Simulation summary

Q: What does r²SCAN give for TiMo2In [P4/nmm]?
A: The unit cell volume (72 atoms) is 1281 Å³ and the volume per atom is 17.79 Å³.